{"compound": "Ir6In3SbS4", "space_group": "P2/m, #10", "method": "HSE06 hybrid DFT", "computed band gap Eg [eV]": 0.32}